MACE-MPA-0 (machine-learned potential) predicts that Cd4MnRh2 (P4/mmm, No. 123) has an elastic stiffness coefficient c44 of 47.13 GPa, a ν_VRH of 0.400, a speed of sound (longitudinal, polycrystalline) of 3.587 km s⁻¹, a polycrystalline shear wave velocity of 1.463 km s⁻¹ and a Debye temperature derived from elastic moduli of 184.3 K.
r2SCAN+rVV10 gives ordered In0.8Al0.2P0.8Sb0.2 (Imm2, No. 44) (-0.75% [010] uniaxial strain) a strain-induced change in total energy of 0.419 meV per atom and an applied uniaxial stress (σ > 0 for tension) of -0.693 GPa.
HSE predicts that ordered MgTe0.25S0.75 (Amm2, No. 38) has a crystallographic density Dx of 2.558 g/cm³, a mean nearest-neighbour distance of 2.483 angstrom, a cell length a of 4.192 angstrom, a length of lattice vector b of 9.693 angstrom, a unit cell dimension c of 10.26 angstrom and an avg. distance from Te to its 4 NNs of 2.729 angstrom.
PET-OMAD-S (machine-learned potential) predicts that CuS2Zn (P-4m2, No. 115) has a K0 of 81 GPa.
HSE predicts that interstitial H in CaSnO3 (Pnma) has a (+/0) CTL above the VBM of 4.16 eV and a (+/0) CTL below the CBM of 0.02 eV.
GGA-PBEsol predicts that ordered Cd0.25Hg0.75S0.5Te0.5 (Amm2, No. 38) has a lowest ω_opt(Γ) (< 0 if imaginary) of 17.16 cm-1.
r²SCAN gives Ag12Au3Sn (P4/mmm, No. 123) a DOS at EF with SOC of 0.26 per eV per atom.
r2SCAN+rVV10 with HSE06 band edges gives F-43m ZnS(110) on Pm-3m LaAlO3(110) a barrier height for holes going from ZnS to LaAlO3 of 2.07 eV and a barrier height for electrons going from LaAlO3 to ZnS of 0.60 eV.
r²SCAN predicts that BaSnSr (Pnma, No. 62) (at T = 300 K) has a κL,a of 0.93 W/(m·K), a lattice thermal conductivity along the b axis of 1.1 W/(m·K) and a κph ∥ c of 1.1 W/(m·K).
r2SCAN with HSE06 band edges predicts that F_O in O5Sn2Zn (Cmcm, No. 63) (at (0, 0.05, 0.11), Wyckoff 8f, defect E_form minimized over allowed chemical potentials) has an energy of formation for net charge +1 with the electron chemical potential at the VBM of -2.44 eV and an energy of formation for net charge 0 with the electron chemical potential at the VBM of 0.28 eV.
r2SCAN+rVV10 predicts that Se2SnZr (R-3m, No. 166) has a DOS at EF with SOC of 0.49 per eV per atom.
r²SCAN gives BiGa2Sr5 (I4/mcm, No. 140) an elastic constant C11 of 51.2 GPa, an elastic constant C12 of 15.1 GPa, an elastic constant C13 of 19.5 GPa, an elastic constant C33 of 37.4 GPa, an elastic constant C44 of 22.6 GPa and an elastic constant C66 of 23.1 GPa.
LDA predicts that IrPd11Au4Sn10Sb6 (P-3m1) has a calculated electronic band gap of 0.00 eV.
r²SCAN predicts that Ba2SrAlGe2 (Ibam) has a plasma frequency of 1.21 eV, a √⟨v_F²⟩ of 2.49 ×10⁵ m/s, a bulk resistivity × electron mean free path of 89.7 ×10⁻¹⁶ Ω m², a ħω_p,min of 0.83 eV, a Drude plasma energy (maximum over directions) of 1.58 eV and a ρ0λ along the best axis of 54.9 ×10⁻¹⁶ Ω m².
HSE06@PBE predicts that Cd5ZnS3Se3 (P3m1) (-2.25% biaxial strain in the (10-10) plane) has a calculated Eg^dir of 1.515 eV.
r²SCAN gives CuMoO4-III (P-1) (at 600 K) a cubic anharmonic force as a percentage of the harmonic force at classical thermal displacements of 21, a 4ph percentage of the scattering rate of heat-carrying modes of 22 and a coherence contribution to lattice thermal conductivity in percent of 19.
r²SCAN gives Ge2La6NiS14 (P3, No. 143) a first-neighbor distance r(Ge–S) of 2.18 angstrom, a first-neighbor distance r(Ni–S) of 2.55 angstrom and a first-neighbor distance r(La–S) of 2.84 angstrom.
r2SCAN+U predicts that Mn3NbO16P4 (P1, No. 1) has a net magnetization of 0.00 Bohr magnetons per atom.
r²SCAN predicts that ZnTiN2 (Pna21) has a highest polar longitudinal optical phonon frequency of 821 cm-1.
r²SCAN predicts that Ag7Ga2In2 (C2/m, No. 12) has a magnitude of CQ(Ga) of 20.5 MHz and a frequency of the uppermost Ga NQR line of 10.3 MHz.
r2SCAN+rVV10 gives F6Hg3U (P-31m, No. 162) a real part of the dielectric constant at a wavelength of 633 nm of -5.2 and an imaginary part of the dielectric function at 633 nm of 1.1.
r²SCAN predicts that a neutral Pr vacancy in PrRuSnH2 (P63/mmc) (Pr-rich) has a defect formation enthalpy ΔHf of 4.00 eV.
HSE gives a nearest-neighbor H_i–Sn_Ga pair in GaInO4Zn (P2/m, No. 10) (long-range-ordered alloy) (remark: shallow levels aren't counted) a highest stable charge state of 2 e and a lowest stable charge state of 0 e.
r2SCAN+rVV10 predicts that a stack of two TaCoTe2 monolayers (remark: this method failed a lab check: work of separation) has a work of adhesion of 0.384 J m-2.
r²SCAN predicts that Ca4Ni3Zn (Pmm2, No. 25) has a Vzz(Zn) of -4.86 ×10²¹ V/m², an EFG asymmetry parameter η at the Zn site of 0.96, a magnitude of CQ(Zn) of 14.3 MHz and a frequency of the uppermost Zn NQR line of 3.81 MHz.
r2SCAN+U predicts that O10PuU4 (R-3m, No. 166) has an absolute value of the spin moment μS at the Pu site (SOC included) of 3.83 Bohr magnetons and a total spin moment (SOC included) of 11.46 μB per formula unit.
r²SCAN gives Al2B2GaP5 (R3m, No. 160) a mh* (harmonic average over directions) of 0.357 mₑ and a median of the energy distribution of optical transitions of 5.356 eV.
HSE predicts that Cl6MgNaPu (P-31c, No. 163) has a calculated minimum direct band gap of 3.67 eV.
r2SCAN+rVV10 predicts that Ce3Cs4NaSe8 (R-3m, No. 166) has a Vzz(Na) of 0.29 ×10²¹ V/m², an EFG asymmetry parameter η at the Na site of 0.00, a magnitude of CQ(Na) of 0.718 MHz and a frequency of the uppermost Na NQR line of 0.359 MHz.
PET-OMAD-S (machine-learned potential) gives Sr2RuGa (R3m) (at 4.5 GPa) an atomic volume of 27.5 Å^3/atom.
r²SCAN predicts that AlCr4Se8 (F-43m, No. 216) (at T = 300 K) has a frequency below which phonons contribute 50% of κL of 40 cm-1 and a frequency below which phonons contribute 90% of κL of 90 cm-1.
r2SCAN+U+rVV10 gives O4SbSeV (P2_1, No. 4) a heat of formation of -1.61 eV/atom.